First-principles data

r2SCAN + SOC run on Ca2AgTaO6 (space group P21/m), holes (remark: The undoped crystal's own electrons and holes change the coefficient by 10 μV/K or more up to 10¹⁸ per cm³ at 600 K and up to 10¹⁹ at 900 K, and the second set's often at heavier doping and lower temperature too. Those values, of which some even have their sign reversed, hang on the gap, and on giving electrons and holes the same relaxation time. r2SCAN usually makes a gap too narrow. HSE06 gives these bands a gap of 1.67 eV) finished: Seebeck coefficient (1e+18 cm⁻³ doping, 600 K) = 736 μV K⁻¹, Seebeck coefficient (1e+19 cm⁻³ doping, 600 K) = 586 μV K⁻¹, Seebeck coefficient (1e+20 cm⁻³ doping, 600 K) = 389 μV K⁻¹, Seebeck coefficient (1e+21 cm⁻³ doping, 600 K) = 195 μV K⁻¹
r2SCAN + SOC run on chalcopyrite MgSiN₂ (space group No. 122), valence-band holes finished: Seebeck coefficient (1e+18 cm⁻³ doping, 600 K) = 817 μV K⁻¹, Seebeck coefficient (1e+19 cm⁻³ doping, 600 K) = 619 μV K⁻¹, Seebeck coefficient (1e+20 cm⁻³ doping, 600 K) = 422 μV K⁻¹, Seebeck coefficient (1e+21 cm⁻³ doping, 600 K) = 234 μV K⁻¹
HSE06 + SOC run on ordered Mg₀.₇₅Cd₀.₁₂₅Zn₀.₁₂₅O (space group No. 123), electron transport finished: Seebeck coefficient (1e+18 cm⁻³ doping, 600 K) = -428 μV K⁻¹, Seebeck coefficient (1e+19 cm⁻³ doping, 600 K) = -235 μV K⁻¹, Seebeck coefficient (1e+20 cm⁻³ doping, 600 K) = -82 μV K⁻¹
HSE06 + SOC run on diamond-cubic Ge (space group No. 227), valence-band holes finished: Seebeck coefficient (1e+18 cm⁻³ doping, 600 K) = 507 μV K⁻¹, Seebeck coefficient (1e+19 cm⁻³ doping, 600 K) = 317 μV K⁻¹, Seebeck coefficient (1e+20 cm⁻³ doping, 600 K) = 147 μV K⁻¹
r2SCAN + SOC run on tetragonal double perovskite Sr₂GaSbO₆, valence-band holes finished: Seebeck coefficient (1e+18 cm⁻³ doping, 600 K) = 792 μV K⁻¹, Seebeck coefficient (1e+19 cm⁻³ doping, 600 K) = 593 μV K⁻¹, Seebeck coefficient (1e+20 cm⁻³ doping, 600 K) = 395 μV K⁻¹, Seebeck coefficient (1e+21 cm⁻³ doping, 600 K) = 199 μV K⁻¹
HSE06 + SOC run on pyrochlore Bi₂Sn₂O₇, electron transport finished: Seebeck coefficient (1e+18 cm⁻³ doping, 600 K) = -500 μV K⁻¹, Seebeck coefficient (1e+19 cm⁻³ doping, 600 K) = -306 μV K⁻¹, Seebeck coefficient (1e+20 cm⁻³ doping, 600 K) = -145 μV K⁻¹, Seebeck coefficient (1e+21 cm⁻³ doping, 600 K) = -98 μV K⁻¹
r2SCAN + SOC run on La2B4O9 (space group P-1), electrons (remark: The electrons are so heavy that they may hop rather than move in bands, which the calculation assumes) finished: Seebeck coefficient (1e+18 cm⁻³ doping, 600 K) = -821 μV K⁻¹, Seebeck coefficient (1e+19 cm⁻³ doping, 600 K) = -623 μV K⁻¹, Seebeck coefficient (1e+20 cm⁻³ doping, 600 K) = -424 μV K⁻¹, Seebeck coefficient (1e+21 cm⁻³ doping, 600 K) = -223 μV K⁻¹
HSE06 + SOC run on RhSbS₄ (space group No. 12), valence-band holes finished: Seebeck coefficient (1e+18 cm⁻³ doping, 600 K) = 661 μV K⁻¹, Seebeck coefficient (1e+19 cm⁻³ doping, 600 K) = 463 μV K⁻¹, Seebeck coefficient (1e+20 cm⁻³ doping, 600 K) = 268 μV K⁻¹, Seebeck coefficient (1e+21 cm⁻³ doping, 600 K) = 109 μV K⁻¹
r2SCAN + SOC run on In4SeS3 (space group Pmn21), electrons (remark: The undoped crystal's own electrons and holes change the coefficient by 10 μV/K or more up to 10¹⁸ per cm³ at 900 K, and the second set's often at heavier doping and lower temperature too. Those values hang on the gap, and on giving electrons and holes the same relaxation time. r2SCAN usually makes a gap too narrow. HSE06 gives these bands a gap of 1.48 eV) finished: Seebeck coefficient (1e+18 cm⁻³ doping, 600 K) = -500 μV K⁻¹, Seebeck coefficient (1e+19 cm⁻³ doping, 600 K) = -304 μV K⁻¹, Seebeck coefficient (1e+20 cm⁻³ doping, 600 K) = -130 μV K⁻¹
r2SCAN + SOC run on Ba₂SnSe₂S₂ (space group No. 11), valence-band holes finished: Seebeck coefficient (1e+18 cm⁻³ doping, 600 K) = 585 μV K⁻¹, Seebeck coefficient (1e+19 cm⁻³ doping, 600 K) = 388 μV K⁻¹, Seebeck coefficient (1e+20 cm⁻³ doping, 600 K) = 200 μV K⁻¹, Seebeck coefficient (1e+21 cm⁻³ doping, 600 K) = 53 μV K⁻¹
r2SCAN + SOC run on pyrite-type PtSb₂ (space group No. 205), valence-band holes (remark: The undoped crystal's own electrons and holes change the coefficient by 10 μV/K or more up to 10¹⁹ per cm³ at 300 K, up to 10²⁰ at 600 K and up to 10²⁰ at 900 K, and the second set's often at heavier doping and lower temperature too. Those values hang on the gap, and on giving electrons and holes the same relaxation time. HSE06 gives these bands a gap of 0.11 eV) finished: Seebeck coefficient (1e+18 cm⁻³ doping, 600 K) = 64 μV K⁻¹, Seebeck coefficient (1e+19 cm⁻³ doping, 600 K) = 82 μV K⁻¹, Seebeck coefficient (1e+20 cm⁻³ doping, 600 K) = 172 μV K⁻¹, Seebeck coefficient (1e+21 cm⁻³ doping, 600 K) = 86 μV K⁻¹
r2SCAN + SOC run on Sr₃P₆O₆N₈ (space group No. 147), electron transport finished: Seebeck coefficient (1e+18 cm⁻³ doping, 600 K) = -564 μV K⁻¹, Seebeck coefficient (1e+19 cm⁻³ doping, 600 K) = -368 μV K⁻¹, Seebeck coefficient (1e+20 cm⁻³ doping, 600 K) = -193 μV K⁻¹, Seebeck coefficient (1e+21 cm⁻³ doping, 600 K) = -92 μV K⁻¹